Computed values

formula, space group, case, theory, remark, result
MgCd5S2Se4, "R3, rhombohedral", "P_Se center (next to 3 Cd and 1 Mg), 1 in every 8 substituted", LDA, doubtful: it includes the strain energy of another functional's geometry, substitutional energy 2.4 eV
Ba2TaO3N, "Immm, orthorhombic", -, r²SCAN shifted to the HSE06 gap, -, "calculated offset of the absorption onset above the band gap 0.02 eV; absorption threshold for vertical transitions at α = 10 μm⁻¹ 3.57 eV; linear absorption coefficient (direct transitions, 589 nm) 1.5 per μm; theoretical maximum power conversion efficiency of a 0.5 μm thick solar cell from direct absorption 20.2 %"
magnesium iron rhodium germanide (Mg2FeRh4Ge), "P4/mmm, tetragonal", -, r²SCAN, -, magnetization 0.48 T; spin polarization of the density of states at the Fermi level -21 %
CdMg4S2Te3, Cm, -, PBEsol, doubtful, harmonic mean of the directional hole effective masses 0.637 mₑ
PbYAgF6, P-31c, -, r²SCAN with spin–orbit coupling, -, "bandgap (r2SCAN, SOC included) 3.50 eV"
monazite-type LaAsO4, -, -, r²SCAN, -, La 5d orbital occupancy per atom 1.0; band center ε_5d − E_VBM of occupied La states -2.55 eV; La 4f orbital occupancy per atom 0.2; band center ε_4f − E_VBM of occupied La states -1.57 eV; As 4s orbital occupancy per atom 0.5; band center ε_4s − E_VBM of occupied As states -7.59 eV
KAg2AsO4, "I-42m, tetragonal", -, r²SCAN, -, average Bader volume per K atom 17.9 Å3; average Bader volume per Ag atom 19.8 Å3; average Bader volume per As atom 7.8 Å3; average Bader volume per O atom 14.2 Å3
Ta4VGe3, I4/mcm, -, r²SCAN, "metallic, and in good metals electrons carry most of the heat", ratio of bulk to shear moduli (K/G) 1.83; v_l 5.19 km s⁻¹; transverse elastic wave velocity v_t 2.92 km s⁻¹; mean sound speed 3.25 km s⁻¹; θ_D 385 K; glass limit of κ_lat 0.97 W/m-K
strontium indium arsenide (SrInAs), "Pnma, orthorhombic", -, r²SCAN+rVV10, -, elastic modulus c11 68.5 GPa; elastic modulus c12 24.1 GPa; elastic modulus c13 25.3 GPa; elastic modulus c22 79.7 GPa; elastic modulus c23 38.0 GPa; elastic modulus c33 69.7 GPa
C6H7N3O, "C2/c, monoclinic", -, r²SCAN+rVV10, -, E above hull 268 meV atom⁻¹; energy of cohesion 4.78 eV atom⁻¹; D_calc 1.54 g/cm³
ScB2C2, "Pbam, orthorhombic", -, r²SCAN with spin–orbit coupling, "The undoped crystal's own electrons and holes change the coefficient by 10 μV/K or more up to 10²¹ per cm³ at 300 K, up to 10²¹ at 600 K and up to 10²¹ at 900 K, and the second set's often at heavier doping and lower temperature too. Those values, of which some even have their sign reversed, hang on the overlap, and on giving electrons and holes the same relaxation time. r2SCAN can close a real gap", 300 K thermoelectric power (TEP) without doping -3 μV K⁻¹; 600 K thermoelectric power (TEP) without doping -5 μV K⁻¹; 900 K thermoelectric power (TEP) without doping -7 μV K⁻¹
Rh-Pt-Ga compound RhPt2Ga2, "P-3m1, trigonal", -, r²SCAN, -, ρλ along the worst axis 25.0 ×10⁻¹⁶ Ω m²